First-principles data

Formula  Space group  Theory  Remark  Result
ScNi<sub>2</sub>Si<sub>2</sub>  Fmmm, #69  LDA  -  unit cell volume (20 atoms) 263.4 Å³
MgPbCdSnTe<sub>4</sub>  P2/m, #10  PBEsol  -  unit cell volume (Z = 1) 235.3 Å³
Sc<sub>4</sub>GaTe  Pnma, #62  r²SCAN  -  unit cell volume (Z = 4) 534.7 Å³
B20 RuGe  P213  revPBE+D3  -  unit cell volume 111.3 Å³; number of atoms in the cell 8; volume per atom 13.91 Å³
FeCo2Ni2Pt  Cm  r²SCAN  -  unit cell volume (24 atoms) 282.1 Å³
Ni<sub>5</sub>Al  P-62m, #189  MACE-MPA-0 (machine-learned potential)  -  unit cell volume (6 atoms) 67.20 Å³
In<sub>2</sub>CO  P3m1, #156  SevenNet-l3i5 (machine-learned potential)  -  unit cell volume 67.28 Å³; number of formula units Z 1
Ti<sub>4</sub>GePN<sub>2</sub>  P-6m2, #187  PBEsol  -  unit cell volume 97.45 Å³; number of atoms in the cell 8
Hg<sub>6</sub>S<sub>5</sub>Se  Pmm2, #25  r²SCAN  -  unit cell volume (12 atoms) 319.2 Å³; volume per atom 26.60 Å³
Mg<sub>2</sub>CdO<sub>3</sub>  P-3m1, #164  AM05  -  unit cell volume (Z = 1) 64.51 Å³
cubic potassium niobate  -  LAK  -  unit cell volume (Z = 1) 66.66 Å³
NaLi<sub>5</sub>Cl<sub>3</sub>Br<sub>3</sub>  P1, #1  PET-OMAD-S (machine-learned potential)  -  unit cell volume 283.1 Å³; number of atoms in the cell 12
LuOH  R-3m, #166  PBEsol  -  unit cell volume (hexagonal axes) 206.6 Å³; number of formula units Z 6; volume per atom 11.48 Å³
α-tin monoxide  -  rev-vdW-DF2  -  unit cell volume 71.66 Å³; number of atoms in the cell 4
Sn<sub>3</sub>Si<sub>2</sub>GeO<sub>12</sub>  P2, #3  PBE  -  unit cell volume 268.8 Å³; number of atoms in the cell 18
C4Cl3CoO4Pb  R3  r²SCAN+D3(BJ)  -  unit cell volume (hexagonal axes, 39 atoms) 784.9 Å³
chalcopyrite CuBS<sub>2</sub>  -  r²SCAN  -  unit cell volume (Z = 4) 224.8 Å³
Ba<sub>6</sub>Pt<sub>5</sub>Te<sub>16</sub>  C2/m, #12  r²SCAN  -  unit cell volume (54 atoms) 1882 Å³
Rb<sub>2</sub>Pb<sub>2</sub>Ge<sub>2</sub>O<sub>7</sub>  P-3m1, #164  r²SCAN  -  unit cell volume 241.7 Å³; number of atoms in the cell 13
NiRhBi<sub>6</sub>  C2/m, #12  r²SCAN  -  unit cell volume 898.2 Å³; number of atoms in the cell 32
stannite copper zinc germanium selenide  -  r²SCAN  -  unit cell volume 348.6 Å³; number of formula units Z 2
CsMgAuS2  Cmme  r²SCAN+SOC  -  unit cell volume 546.8 Å³; number of atoms in the cell 20
Zn<sub>2</sub>Si<sub>2</sub>PAs<sub>3</sub>  C2, #5  r²SCAN  -  unit cell volume (16 atoms) 332.5 Å³
Pd2InSb  Fm-3m  r²SCAN  -  unit cell volume 295.5 Å³; number of atoms in the cell 16; volume per atom 18.47 Å³
TiZnIn  P6<sub>3</sub>/mmc, #194  LDA  -  unit cell volume 99.64 Å³; number of atoms in the cell 6; volume per atom 16.61 Å³
V<sub>3</sub>Ag<sub>2</sub>  Fmmm, #69  MACE-MPA-0 (machine-learned potential)  doubtful: it relaxed to a cell whose proportions differ from the given one's by over 8%  unit cell volume 307.7 Å³; number of atoms in the cell 20
germanium disulfide  Fdd2, #43  GAM  -  unit cell volume (Z = 24) 2049 Å³
Au<sub>3</sub>Ag  Pmm2, #25  HISS  -  unit cell volume 70.31 Å³; number of atoms in the cell 4; volume per atom 17.58 Å³
mackinawite (iron(II) sulfide)  P4/nmm, #129  BEEF-vdW  -  unit cell volume 75.76 Å³; number of atoms in the cell 4
C<sub>3</sub>Si  P-4m2, #115  Tersoff (force field)  -  unit cell volume 35.12 Å³; number of formula units Z 1
Sn2GeSiSe8  Pmmm  PBE  -  unit cell volume 313.8 Å³; number of formula units Z 1; volume per atom 26.15 Å³
Hf<sub>4</sub>Ta<sub>4</sub>TeSe<sub>3</sub>  I4mm, #107  BEEF-vdW  -  unit cell volume (24 atoms) 526.6 Å³